Computed values

* IO2F in Cc, +3% biaxial strain in the (010) plane: r2SCAN+D3(BJ) (remark: doubtful: it relaxed to a cell whose proportions differ from the given one's by over 8%) V/N 16 Å3/atom
* BiBeF5 in C2/c: DFT (r2SCAN) distance to the convex hull 83 meV atom⁻¹, E_coh 4.41 eV atom⁻¹, D_calc 4.64 g/cm3, formation energy with SOC -2.822 eV atom⁻¹
* Ga5 P4 Sb1 in #82: DFT-LDA me* 0.07 m_e
* LiTl2CoF6 in Immm: r2SCAN+U separation of the two highest valence bands in the VBM spin channel 0.01 eV
* Cs3Ce2AcS6 in C2/m: r2SCAN+rVV10 shifted to the HSE06 gap absorption threshold for vertical transitions at α = 1 μm⁻¹ 3.21 eV, calculated E_onset − Eg 0.19 eV, absorption threshold for vertical transitions at α = 10 μm⁻¹ 5.27 eV, α_direct at λ = 589 nm 0.00 per μm, theoretical maximum power conversion efficiency of a 0.5 μm thick solar cell from direct absorption 2.5 %
* Hf3 N2 O3 in #8, H in an interstitial position (H_i): hybrid DFT (HSE06) (remark: further charges may be stable) (-/+) thermodynamic transition level above the valence band edge 2.96 eV, (-/+) thermodynamic transition level below the conduction band edge 1.47 eV
* Ga1 Gd2 Hf3 N3(0 2 3) surface in #63: DFT (r2SCAN) surface energy σ 1.9 J/m2
* Cu1 Ge3 La4 in #25: DFT (r2SCAN) electric field gradient Vzz at Cu 6.09 ×10²¹ V/m², copper electric field gradient (EFG) asymmetry parameter 0.38, absolute value of the nuclear quadrupole coupling constant of copper 32.4 MHz, highest NQR transition frequency for Cu 16.6 MHz
* MgPd2PtB in P4/mmm: DFT (r2SCAN) interband contribution to ε2 at 0.5 eV 29, interband contribution to ε2 at 0.75 eV 18, interband contribution to ε2 at 1 eV 15, interband contribution to ε2 at 1.25 eV 14, interband contribution to ε2 at 1.5 eV 22, interband contribution to ε2 at 2 eV 30
* CaZnSi in P63/mmc: DFT (r2SCAN) net magnetic moment μ 0.0 μ_B/atom
* Au1 In2 Pd1 in #123, Pt on the Pd site (Pt_Pd), 1 in 8: DFT (r2SCAN) substitution energy E_sub 0.2 eV
* Ba1 Bi2 Mg2 in #164, electron carriers: HSE06 with spin–orbit coupling maximum S²σ/τ at 600 K 44 ×10¹⁰ W/(m K² s), maximum S²σ/τ at 900 K 74 ×10¹⁰ W/(m K² s)